Bi2GaAlO6 (space group P-6m2) was studied in SevenNet-0+D3(BJ) (machine-learned potential), where its volume of the unit cell equals 132.3 Å³ and its number of formula units Z equals 1.

tetragonal InLi$_{2}$Pb (space group P4/mmm, #123) was studied in r2SCAN meta-GGA, where its conventional cell volume (Z = 1) equals 82.96 Å³.

hexagonal AgIn$_{2}$ (space group P6$_{3}$/mmc, #194) was studied in PBEsol+D3(BJ), where its unit cell volume equals 123.9 Å³ and its number of formula units Z equals 2.

CaRuIrGa2 (space group P4/nmm) was studied in r2SCAN meta-GGA, where its cell volume (10 atoms) equals 180.6 Å³.

Within DFT (PBEsol), MgCu2-type Al$_{2}$Lu is found to have a unit cell volume of 451.7 Å³ and a number of atoms in the cell of 24.

Within r2SCAN meta-GGA, cubic Ru$_{2}$TaZn (space group Fm-3m, #225) is found to have a unit-cell volume of 231.7 Å³ and a number of formula units Z of 4.

Within HSE06 hybrid DFT, W3MoC4 (space group Cmm2) is found to have a unit cell volume (16 atoms) of 163.9 Å³.

Within SevenNet-l3i5 (machine-learned potential), tetragonal AlBa$_{3}$FO$_{4}$ (space group I4/mcm, #140) is found to have a volume of the conventional unit cell (Z = 4) of 625.7 Å³.